## CoAg4Cu5 (P3m1)
SOGGA results
remark: another spin order may be lower
magnetic moment: 1.68 μB per formula unit

## tin selenide (SnSe₇) (#2)
r2SCAN+rVV10 results
magnetic moment per formula unit: 0.00 μB